Calculated properties

compound; symmetry; system; method; remark; defect's acceptor level, above the valence-band top [eV]; defect's deepest level, from the nearer band edge [eV]
tetragonal Ca4Bi2O; I4/mmm; interstitial nitrogen; r2SCAN+rVV10, against HSE06's band edges; -; 0.25; 0.25
trigonal MoSeS; P-3m1; bismuth incorporated on the selenium sublattice; a hydrogen-like model (on r2SCAN+rVV10's band mass); a hydrogen-like estimate; 0.10; 0.10